Simulation summary

We ran LDA on rock-salt RbBr and found that its volume of the unit cell is 296.6 Å³ and its number of formula units Z is 4.
We ran r²SCAN on ZnAg (Cm) and found that its unit cell volume (Z = 6) is 186.7 Å³ and its volume per atom is 15.56 Å³.
We ran GGA-PBE on Fe$_{2}$BaP$_{3}$ (P-1) and found that its unit cell volume is 478.6 Å³ and its number of formula units Z is 4.
When ZnMg$_{3}$Ge$_{4}$O$_{12}$ (C2) is calculated with MACE-MPA-0 (machine-learned potential), the volume of the unit cell is 456.4 Å³ and the number of formula units Z is 2.
We ran HSE06 on CaMgZnN2 (P3m1) and found that its unit cell volume (5 atoms) is 63.10 Å³ and its volume per atom is 12.62 Å³.
When GaSe (P4$_{2}$/ncm) is calculated with r2SCAN+rVV10, the cell volume V is 367.8 Å³ and the number of formula units Z is 8.
We ran r2SCAN+rVV10 on ScAgSe$_{2}$ (Pccn) and found that its cell volume (16 atoms) is 356.2 Å³.
We ran r²SCAN on In$_{3}$Ag$_{2}$RhMg$_{3}$ (P-62m) and found that its cell volume V is 174.6 Å³ and its number of formula units Z is 1.